compound & symmetry & functional & elastic constant C13 [GPa] & elastic constant C33 [GPa] & elastic constant C44 [GPa] & largest spin moment on one atom [μB] & Poisson's ratio (Hill average) & longitudinal speed of sound in a polycrystal [km/s] \\
\hline
Ni₃Co₄Ge₂ & P-3m1 & DFT-PBEsol & 114.6 & 417.0 & 51.96 & 1.245 & 0.397 & 5.439 \\